First-principles data

| Crystal | Space group | System | Theory | Remark | Net moment [μB per atom] | expt. |
|---|---|---|---|---|---|---|
| HgRuBr2F4 | C2/m | - | r2SCAN+rVV10 | - | 0.00 | - |
| triclinic Li<sub>2</sub>Pt<sub>2</sub>Sn intermetallic | P-1, triclinic | - | r2SCAN+rVV10 | - | 0.00 | - |
| tetragonal barium vanadium oxide Ba<sub>3</sub>V<sub>2</sub>O<sub>7</sub> | I4/mmm, tetragonal | - | r2SCAN | the magnetic order is undecided | 0.17 | - |
| cubic rubidium magnesium vanadium fluoride Rb<sub>2</sub>MgVF<sub>6</sub> | Fm-3m, cubic | - | r2SCAN+U | - | 0.30 | - |
| monoclinic yttrium rhodium silicide Y<sub>2</sub>Rh<sub>3</sub>Si<sub>5</sub> | C2/c, monoclinic | - | r2SCAN | - | 0.00 | - |
| Hf4CoPt | I422 | - | r2SCAN | - | 0.00 | - |
| trigonal thallium scandium plutonium bromide TlScPuBr<sub>6</sub> | P-31c, trigonal | - | r2SCAN+U | - | 0.67 | - |
| CuV6O15 | P-1 | - | r2SCAN | - | 0.02 | - |
| orthorhombic lanthanum titanium selenide LaTiSe<sub>3</sub> | Pnma, orthorhombic | - | r2SCAN | - | 0.00 | - |
| Ba3EuTa2O9 | P-3m1 | - | r2SCAN | - | 0.47 | - |
| rhombohedral lithium cadmium fluoride Li<sub>3</sub>CdF<sub>6</sub> | R3, rhombohedral | - | r2SCAN | - | 0.10 | - |
| Sc4CoBi | C2/c | - | r2SCAN | - | 0.04 | - |
| tetragonal ScZr<sub>2</sub>Co<sub>2</sub> intermetallic | P4/mbm, tetragonal | - | r2SCAN | - | 0.00 | - |
| rhombohedral europium protactinium arsenide EuPaAs<sub>2</sub> | R-3m, rhombohedral | - | r2SCAN+rVV10 | - | 0.00 | - |
| rhombohedral bismuth vanadium chloride BiVCl<sub>6</sub> | R-3, rhombohedral | under uniaxial strain of -2% in the [0001] direction | HSEsol | - | 0.25 | - |
| monoclinic Ni<sub>3</sub>Ag intermetallic | C2/m, monoclinic | - | r2SCAN | - | 0.53 | - |
| rhombohedral silicon monotelluride | R3m, rhombohedral | - | HSE06+D3 | - | 0.00 | - |
| tetragonal cadmium antimonide CdSb<sub>2</sub> | P4<sub>1</sub>2<sub>1</sub>2, tetragonal | - | r2SCANh | - | 0.00 | - |
| tetragonal hafnium cobalt tin telluride Hf<sub>2</sub>Co<sub>2</sub>SnTe | P-4m2, tetragonal | - | r2SCAN+rVV10 | - | 0.00 | - |
| tetragonal Hf<sub>3</sub>VFe<sub>4</sub> intermetallic | P4/mmm, tetragonal | - | LDA | - | 0.07 | - |
| tetragonal tungsten silicide W<sub>2</sub>Si | P4/nmm, tetragonal | - | r2SCAN | - | 0.00 | - |
| hexagonal TiMn<sub>2</sub> intermetallic | P6<sub>3</sub>/mmc, hexagonal | - | rVV10 | - | 0.00 | - |
| cubic beryllium tungstate | F-43m, cubic | - | r2SCAN | - | 0.00 | - |
| monoclinic Rb<sub>2</sub>RuI<sub>2</sub>Cl<sub>4</sub> | C2/m, monoclinic | - | r2SCAN+rVV10 | - | 0.00 | - |
| tetragonal iron germanide Fe<sub>4</sub>Ge | I4/m, tetragonal | - | r2SCAN | - | 2.06 | - |
| tetragonal La<sub>2</sub>CuIn<sub>8</sub> intermetallic | P4/mmm, tetragonal | - | r2SCAN | - | 0.00 | - |
| Ta3Fe3O | Fd-3m | - | r2SCAN | - | 1.02 | - |
| orthorhombic Sr<sub>2</sub>Ni<sub>2</sub>Au intermetallic | Immm, orthorhombic | - | r2SCAN | - | 0.02 | - |
| HfVS4 | P2/m | - | r2SCAN+D3(BJ) | - | 0.17 | - |
| triclinic C<sub>8</sub>H<sub>24</sub>F<sub>6</sub>N<sub>7</sub>NiP | P-1, triclinic | - | r2SCAN+rVV10 | - | 0.00 | - |
| orthorhombic Li<sub>2</sub>Mn<sub>2</sub>GeO<sub>5</sub> | Pnma, orthorhombic | - | r2SCAN | - | 0.00 | - |
| tetragonal VAu<sub>4</sub> intermetallic | I4/m, tetragonal | - | r2SCAN | - | 0.00 | saturation moment per atom 0.2 μB (approximate, one of several experimental values) |